First-principles data

| Compound | Space group | Functional | Result |
|---|---|---|---|
| rhombohedral Al6AuLa2Si4 | R-3m | r2SCAN meta-GGA | DOS(E_F) (with SOC) 0.27 per eV per atom |
| monoclinic RhNi3Te8 | C2/m | r2SCAN+rVV10 | DOS(E_F) (with SOC) 0.45 per eV per atom |
| Y8IrS3 | P63mc | r2SCAN+rVV10 | DOS(E_F) (with SOC) 0.41 per eV per atom; atomisation energy per atom including spin-orbit effects 5.46 eV/atom |
| tetragonal AuPtMg2 | P4/mmm | r2SCAN meta-GGA | DOS(E_F) (with SOC) 0.31 per eV per atom |
| orthorhombic Pt3NiLa3 | Imm2 | r2SCAN meta-GGA | DOS(E_F) (with SOC) 0.73 per eV per atom; atomisation energy per atom including spin-orbit effects 5.51 eV/atom |
| Co2Ni3Pt4 | C2/m | r2SCAN meta-GGA | DOS(E_F) (with SOC) 0.80 per eV per atom; atomisation energy per atom including spin-orbit effects 4.91 eV/atom |
| monoclinic PtAsTe4 | C2/m | r2SCAN+rVV10 | DOS(E_F) (with SOC) 0.39 per eV per atom |
| Zr4AuZn5 | C2/m | r2SCAN meta-GGA | DOS(E_F) (with SOC) 0.56 per eV per atom |
| cubic Sn12Pd4La | Im-3 | r2SCAN meta-GGA | DOS(E_F) (with SOC) 0.46 per eV per atom |
| cubic Zn3PtBa | Pm-3m | r2SCAN meta-GGA | DOS(E_F) (with SOC) 0.37 per eV per atom |
| CeAuSb2 | P4/nmm | r2SCAN+rVV10 | DOS(E_F) (with SOC) 0.48 per eV per atom |
| hexagonal Co6CaSb4 | P-6m2 | r2SCAN meta-GGA | DOS(E_F) (with SOC) 0.37 per eV per atom |
| orthorhombic Ga6Mn6Hf | Imm2 | r2SCAN meta-GGA | DOS(E_F) (with SOC) 0.38 per eV per atom |
| La5Ir2Cu | I4/mcm | r2SCAN meta-GGA | DOS(E_F) (with SOC) 1.12 per eV per atom; atomisation energy per atom including spin-orbit effects 4.98 eV/atom |
| tetragonal Al2ZnPt2 | P4/mbm | r2SCAN meta-GGA | DOS(E_F) (with SOC) 0.24 per eV per atom; atomisation energy per atom including spin-orbit effects 4.57 eV/atom |
| tetragonal FeTa5 | P4/mmm | r2SCAN meta-GGA | DOS(E_F) (with SOC) 0.88 per eV per atom; atomisation energy per atom including spin-orbit effects 7.04 eV/atom |